Simulation summary

formula  theory  work of separation [J/m²]  shortest distance across [Å]  interface dipole [eV]
C2/m gallium oxide (100) on C2/c CaGa4O7(100)  r2SCAN+rVV10  1.42  1.92  -0.854
Pna2_1 zinc germanium nitride (010) on I-4 CZTS(100)  r2SCAN+rVV10  1.16  1.70  -0.0665